| compound | symmetry | case | functional | remark | result |
|---|---|---|---|---|---|
| rhombohedral CdPdF₆ | R3̄ | H at an interstitial site | DD-RSH-CAM | - | (+/0) level relative to the valence band maximum 4.13 eV; (+/0) level's depth below the conduction band minimum 3.14 eV; (0/-) level relative to the valence band maximum 4.96 eV; (0/-) level's depth below the conduction band minimum 2.31 eV |
| orthorhombic Os₂Si₃ | Pbcn | H at an interstitial site | DFT-HSE06 | - | (+/0) level relative to the valence band maximum 1.42 eV; (+/0) level's depth below the conduction band minimum 0.00 eV |
| orthorhombic Sc₂Se₃ | Fddd | F replacing Se, site 32h at 0.12 0.37 0.21 | r²SCAN with HSE06 band edges | further charges may be stable | (+/0) level relative to the valence band maximum 1.44 eV; (+/0) level's depth below the conduction band minimum 0.02 eV |
| MgGeTeO6 | P-31c | Ge on Mg's site | DFT-HSE06 | further charges may be stable | (2+/0) level relative to the valence band maximum 2.97 eV; (2+/0) level's depth below the conduction band minimum 1.75 eV |
| tetragonal Al₂TeSe₂ | I4₁md | Si replacing Al | DFT-HSE06 | - | (+/-) level relative to the valence band maximum 1.92 eV; (+/-) level's depth below the conduction band minimum 1.36 eV |
| InP | - | In-site vacancy paired with S replacing P | DFT-r2SCAN | S_P–v_In(+1) can rearrange into a lower defect; S_P–v_In can rearrange into a lower defect | (+/0) level relative to the valence band maximum -0.11 eV |
| monoclinic Al₄(P₂S₆)₃ | C2 | Br replacing S, site 4c at 0.08 0.02 0.76 | r²SCAN+rVV10 with HSE06 band edges | - | (+/0) level relative to the valence band maximum 1.92 eV; (+/0) level's depth below the conduction band minimum 1.29 eV; (0/-) level relative to the valence band maximum 2.07 eV; (0/-) level's depth below the conduction band minimum 1.13 eV |
| monoclinic ScAl₇N₈ | Cm | H at an interstitial site | DD-RSH-CAM | - | (+/-) level relative to the valence band maximum 3.95 eV; (+/-) level's depth below the conduction band minimum 2.11 eV |
| tetragonal Cu₂GaBS₄ | I4̄ | antisite S on the B sublattice | DFT-HSE06 | - | (+/0) level relative to the valence band maximum 0.37 eV; (+/0) level's depth below the conduction band minimum 2.71 eV; (0/-) level relative to the valence band maximum 0.99 eV; (0/-) level's depth below the conduction band minimum 2.09 eV; (-/2-) level relative to the valence band maximum 1.63 eV; (-/2-) level's depth below the conduction band minimum 1.45 eV |
| CdGa4As4Se | R3m | Si on Ga's site, site 3a at 0 0 0.4 | DFT-HSE06 | - | (+/0) level relative to the valence band maximum 1.11 eV; (+/0) level's depth below the conduction band minimum 0.00 eV |
| MgSb2O4 | P42/mbc | Ni on Mg's site | r²SCAN with HSE06 band edges | - | (+/0) level relative to the valence band maximum 0.67 eV; (+/0) level's depth below the conduction band minimum 2.75 eV |
| tetragonal BaZnAsF | P4/nmm | C replacing As | DD-RSH-CAM | further charges may be stable | (0/-) level relative to the valence band maximum 0.79 eV; (0/-) level's depth below the conduction band minimum 0.66 eV |
| monoclinic K₅Y₂Si₄O₁₃F | P2₁/m | P replacing Si, site 2e at 0.21 0.25 0.08 | DFT-HSE06 | - | (+/-) level relative to the valence band maximum 4.77 eV; (+/-) level's depth below the conduction band minimum 1.41 eV |
| monoclinic Ca₂Zr₃O₈ | C2/m | Zr self-interstitial | r²SCAN with HSE06 band edges | further charges may be stable | (4+/3+) level relative to the valence band maximum 3.75 eV; (4+/3+) level's depth below the conduction band minimum 1.65 eV; (3+/2+) level relative to the valence band maximum 4.38 eV; (3+/2+) level's depth below the conduction band minimum 1.01 eV; (2+/+) level relative to the valence band maximum 4.42 eV; (2+/+) level's depth below the conduction band minimum 0.97 eV |
| Cu2B2SeS3 | C2 | N on S's site, site 2b at 0 0.72 0.5 | DD-RSH-CAM | - | (0/-) level relative to the valence band maximum 0.61 eV; (0/-) level's depth below the conduction band minimum 2.28 eV |
| triclinic Ca₂TiSnSi₂O₁₀ | P1̄ | Cr replacing Sn | r²SCAN with HSE06 band edges | - | (2+/+) level relative to the valence band maximum 0.76 eV; (2+/+) level's depth below the conduction band minimum 4.29 eV; (+/0) level relative to the valence band maximum 1.95 eV; (+/0) level's depth below the conduction band minimum 3.10 eV; (0/-) level relative to the valence band maximum 2.63 eV; (0/-) level's depth below the conduction band minimum 2.42 eV |
| HfZrO₄ | Pc | Ta replacing Hf paired with La replacing Hf, an ordered alloy | DFT-HSE06 | some electrons of La_Hf–Ta_Hf(-4) may be the host's own; some electrons of La_Hf–Ta_Hf(-5) may be the host's own; La_Hf–Ta_Hf(-5) may not be converged | (4-/5-) level relative to the valence band maximum 5.32 eV; (4-/5-) level's depth below the conduction band minimum 0.27 eV |
| monoclinic MgP₂O₆ | C2/c | Cl replacing O, site 8f at 0.03 0.38 0.4 | r²SCAN with HSE06 band edges | - | (+/-) level relative to the valence band maximum 5.06 eV; (+/-) level's depth below the conduction band minimum 2.68 eV |
| monoclinic Na₂Ca₃B₅O₈(SO₄)₂(OH)₂Cl | C2/c | Si replacing B, site 8f at 0.17 0.01 0.82 | r²SCAN with HSE06 band edges | - | (+/-) level relative to the valence band maximum 5.62 eV; (+/-) level's depth below the conduction band minimum 1.89 eV |
| Al2SbAs | I-42d | As on Al's site | DFT-HSE06 | - | (2+/+) level relative to the valence band maximum 0.38 eV; (2+/+) level's depth below the conduction band minimum 1.45 eV; (+/0) level relative to the valence band maximum 0.81 eV; (+/0) level's depth below the conduction band minimum 1.02 eV |
| CdSbP | C2 | interstitial H | DFT-HSE06 | - | (+/0) level relative to the valence band maximum 0.71 eV; (+/0) level's depth below the conduction band minimum 0.00 eV |
| trigonal Ba₂(BO₃)Br | P3̄m1 | Br self-interstitial | r²SCAN with HSE06 band edges | further charges may be stable | (0/-) level relative to the valence band maximum 0.85 eV; (0/-) level's depth below the conduction band minimum 4.04 eV |
| Mg3P2 | Ia-3 | interstitial Mg | DFT-HSE06 | further charges may be stable | (2+/+) level relative to the valence band maximum 2.08 eV; (2+/+) level's depth below the conduction band minimum 0.16 eV; (+/0) level relative to the valence band maximum 2.20 eV; (+/0) level's depth below the conduction band minimum 0.04 eV |
| tetragonal ErBi₂O₄Cl | P4/mmm | Sn replacing Bi | r²SCAN with HSE06 band edges | 4f levels left out | (+/0) level relative to the valence band maximum 1.26 eV; (+/0) level's depth below the conduction band minimum 1.19 eV; (0/-) level relative to the valence band maximum 1.73 eV; (0/-) level's depth below the conduction band minimum 0.72 eV |